Calculated properties

When Zr3Al (Pm-3m) is measured, the Young's modulus is 135 GPa (L1_2). Zr3Al (Pm-3m, cubic) was studied in MS2, where its orientation-averaged shear modulus G equals 58.5 GPa, its isotropic modulus of elasticity E equals 148 GPa, its Poisson's ratio of a randomly oriented polycrystal equals 0.262, its single-crystal elastic constant C11 equals 154 GPa, its single-crystal elastic constant C12 equals 78.4 GPa and its single-crystal elastic constant C13 equals 78.4 GPa.
Y2ScInO (P4/mmm) was studied in HSEsol, where its density of states within about 0.2 eV of the Fermi energy equals 0.598 states/eV per atom.
dizirconium silicide (Zr2Si) (I4/mcm, tetragonal) was studied in r2SCAN meta-GGA, where its phonon energy at which the cumulative resistivity at 77 K reaches 50% of its total equals 20 meV.
Fd-3m YRh2(110) on R32 Ga7Te10(01-12) was studied in r2SCAN+rVV10 (remark: this method failed a lab check: work of separation), where its work of interfacial separation equals 2.32 J m-2.
Within r2SCAN meta-GGA, ScTiAg (P4/nmm, tetragonal) is found to have a product of resistivity and electron mean free path along the least favourable axis of 23.7 ×10⁻¹⁶ Ω m².
AgF2H (P63/mmc) was studied in DFT (PBEsol) (remark: doubtful), where its reciprocal of the direction-averaged inverse hole effective mass equals 5.343 m_0.
KSmS2 (R-3m, rhombohedral) (at 600 K) was studied in r2SCAN+rVV10, where its phonon thermal conductivity equals 2.2 W/(m·K), its lattice thermal conductivity κ_pure of isotopically pure material equals 2.3 W/(m·K), its lattice thermal conductivity at a grain size of 100 nm equals 1.8 W/(m·K), its thermal diffusivity due to phonons equals 1.5 mm²/s, its C_V/V equals 1.53 MJ/(m³ K) and its heat-capacity-weighted anharmonic phonon linewidth as a percentage of frequency equals 3.4.
BaCdGeS4 (Ama2, orthorhombic) was studied in r2SCAN+rVV10 (remark: without LO-TO splitting), where its highest phonon wavenumber at q = 0 (without LO–TO splitting) equals 414 cm-1.
Within optPBE-vdW, KSc2Cl6 (P-31m, trigonal) (on the lattice of KSc2Br6) is found to have a density of states within about 0.2 eV of the Fermi energy of 1.424 states/eV per atom.
Ta3Mo5 (P-4m2, tetragonal) was studied in r2SCAN+SOC, where its density of states within about 0.2 eV of the Fermi energy equals 0.511 states/eV per atom.
BaCu2O3 (Cmmm, orthorhombic) (at 600 K) was studied in r2SCAN meta-GGA, where its lattice thermal conductivity along the a axis within a single 100 nm grain equals 3.5 W/(m·K), its κ_L ∥ b (within one 100 nm grain) equals 2.7 W/(m·K) and its intragranular κ_lat along the c axis (grain size 100 nm) equals 1.3 W/(m·K).
Within r2SCAN meta-GGA, BSi2As (I-42d) is found to have a Voigt–Reuss–Hill shear modulus of 95.89 GPa, an E_Hill of 224.7 GPa, a single-crystal elastic constant C11 of 214.0 GPa, a single-crystal elastic constant C12 of 63.89 GPa and a single-crystal elastic constant C13 of 65.35 GPa.
ZrMoN (P4/nmm, tetragonal) was studied in r2SCAN meta-GGA, where its bare conduction-electron plasma energy E_p equals 5.03 eV, its minimum unscreened plasma energy over polarizations equals 4.71 eV, its position of the lowest plasmon resonance equals 15.54 eV, its α_s (opaque sample) equals 48 %, its T_vis of a 10 nm film equals 32 % and its width of the hyperbolic region equals 0.00 eV.
Within r2SCAN meta-GGA, CuNbO3F (P-1) is found to have a C44 of 36.2 GPa, a C55 of 37.3 GPa, a C66 of 59.3 GPa, a C14 of 2.9 GPa, a C15 of 9.3 GPa and a C16 of -31.8 GPa.
La2Ru3CoGa4 (P-4m2, tetragonal) was studied in r2SCAN meta-GGA, where its a-axis lattice constant equals 4.379 angstrom, its unit-cell edge length c equals 9.603 angstrom, its crystallographic density D_x equals 8.284 g/cm3 and its average distance from each atom to its closest neighbor equals 2.603 angstrom.
Within r2SCAN+U, Ba12V4O19 (C2/m, monoclinic) is found to have an E_form of -2.9 eV per atom.